{"compound": "NaTbP2S6", "space_group": "P-1", "method": "r2SCAN", "rms displacement at 298 K (Na, a) [Å]": 0.186, "rms displacement at 298 K (Na, b) [Å]": 0.175, "rms displacement at 298 K (Na, c) [Å]": 0.253, "rms displacement at 298 K (Tb, a) [Å]": 0.110, "rms displacement at 298 K (Tb, b) [Å]": 0.105, "rms displacement at 298 K (Tb, c) [Å]": 0.104}